Calculated properties

According to r²SCAN+rVV10, PdCr3Te8 in R-3m has a number of electrons in occupied 5p states per Te atom of 4.2 and a barycentre of the filled part of the Te 5p band referenced to the Fermi energy of -2.54 eV.